Simulation summary

Crystal, Method, Remark, Result
film of Pbca ZnAs(001) on Pnma GeSe(100), r2SCAN+rVV10, -, work of separation (WoS) 0.42 J/m^2; shortest nearest-neighbour distance across the interface 2.48 Å; interface dipole 0.24 eV
"film of Fm-3m Al(100) on Cmcm BaCu4S3(010), fit 2", r2SCAN+rVV10, this method failed a lab check: work of separation, work of separation (WoS) 0.495 J/m^2
film of P3_121 Te(10-10) on C2/m MgV2O6(001), r2SCAN+rVV10, -, work of separation (WoS) 0.26 J/m^2; shortest nearest-neighbour distance across the interface 3.29 Å; interface dipole -0.07 eV
P-62m TaN(10-11) on P4/nmm CuMnAs(001), r2SCAN+rVV10, -, work of separation (WoS) 3.07 J/m^2; shortest nearest-neighbour distance across the interface 1.89 Å; ΔΦ (TaN relative to CuMnAs) -0.656 eV
P21212 Pd7Se4(110) on Im-3m W(110), r2SCAN+rVV10, -, work of separation (WoS) 3.74 J/m^2; shortest nearest-neighbour distance across the interface 2.51 Å; ΔΦ (Pd7Se4 relative to W) 0.232 eV
film of P-3m1 PtSe2(0001) on P-4m2 InGaAs2(100) [zincblende (110)], r2SCAN+rVV10, this method failed a lab check: work of separation, work of separation (WoS) 0.29 J/m^2
film of Cmcm HfTe5(010) on Fm-3m Mg2Si(111), r2SCAN+rVV10, this method failed a lab check: work of separation, work of separation (WoS) 0.36 J/m^2
film of Fm-3m Au(111) on P4bm Ba2TiSi2O8(100), r2SCAN+rVV10, this method failed a lab check: work of separation, work of separation (WoS) 0.595 J/m^2
Tl(0001) on a Sn-ended orthorhombic perovskite-type SrSnO3(010) substrate, r2SCAN+rVV10, this method failed a lab check: a work of adhesion's change between two substrates, interfacial cleavage energy 0.99 J/m^2; work of adhesion (capped at twice the metal surface energy) 0.94 J/m^2; contact angle 0 °
film of Pmmn Ag3Sn(100) on P6_3mc AlN(10-10), r2SCAN+rVV10, this method failed a lab check: work of separation, work of separation (WoS) 1.58 J/m^2
film of I4/m Ta4N5(100) on R-3m GaGeTe(0001), r2SCAN+rVV10, this method failed a lab check: work of separation, work of separation (WoS) 0.93 J/m^2
film of Fm-3m VN(100) on P6/mmm YSi2(10-10), r2SCAN+rVV10, -, work of separation (WoS) 1.46 J/m^2; shortest nearest-neighbour distance across the interface 1.94 Å; ΔΦ (VN relative to YSi2) -0.706 eV
P63/mmc Zr(0001) on I4/mcm Ta2B(101), r2SCAN+rVV10, -, work of separation (WoS) 4.44 J/m^2; shortest nearest-neighbour distance across the interface 2.50 Å; ΔΦ (Zr relative to Ta2B) 0.705 eV
film of Fm-3m CaTe(100) on Fm-3m PbSe(100), r2SCAN+rVV10, -, work of separation (WoS) 0.83 J/m^2; shortest nearest-neighbour distance across the interface 3.00 Å
V(110) on a Ca-ended orthorhombic perovskite-type CaZrO3(010) substrate, r2SCAN+rVV10, this method failed a lab check: a work of adhesion's change between two substrates, interfacial cleavage energy 1.64 J/m^2; work of adhesion (capped at twice the metal surface energy) 1.64 J/m^2; contact angle 116 °
film of Fm-3m Al(100) on R-3c FeBO3(10-14), r2SCAN+rVV10, this method failed a lab check: work of separation, work of separation (WoS) 1.49 J/m^2
film of Fm-3m Xe(111) on Pbam Ca2SnO4(010), r2SCAN+rVV10, -, work of separation (WoS) 0.220 J/m^2; shortest nearest-neighbour distance across the interface 3.35 Å; interface dipole -0.0803 eV
"film of P6/mmm AlB2(10-11) on Pnma Ni2Si(001), fit 4", r2SCAN+rVV10, -, work of separation (WoS) 2.92 J/m^2; shortest nearest-neighbour distance across the interface 2.05 Å; ΔΦ (AlB2 relative to Ni2Si) -0.405 eV
P21/m ZrSe3(001) on P213 RuSi(110), r2SCAN+rVV10, -, work of separation (WoS) 0.97 J/m^2; shortest nearest-neighbour distance across the interface 2.37 Å; interface dipole -0.22 eV
film of P6_3/m Nb3Se4(10-10) on R-3m As(0001), r2SCAN+rVV10, -, work of separation (WoS) 0.922 J/m^2; shortest nearest-neighbour distance across the interface 2.62 Å; ΔΦ (Nb3Se4 relative to As) -0.843 eV
film of Pm-3m RuAl(100) on C2/c ZnSiO3(010), r2SCAN+rVV10, this method failed a lab check: work of separation, work of separation (WoS) 1.58 J/m^2
film of C2/m Sr2Ru3O10(100) on P6_3/mmc Ru(10-10), r2SCAN+rVV10, -, work of separation (WoS) 2.31 J/m^2; shortest nearest-neighbour distance across the interface 1.81 Å; ΔΦ (Sr2Ru3O10 relative to Ru) -0.765 eV
film of Fm-3m ZrO2(110) on Pnma GeS(001), r2SCAN+rVV10, -, work of separation (WoS) 1.02 J/m^2; shortest nearest-neighbour distance across the interface 1.87 Å; interface dipole -0.52 eV
film of R-3 NiTiO3(0001) on P-3m1 BaMg2P2(0001), r2SCAN+rVV10, -, work of separation (WoS) 1.72 J/m^2; shortest nearest-neighbour distance across the interface 1.99 Å; interface dipole -0.265 eV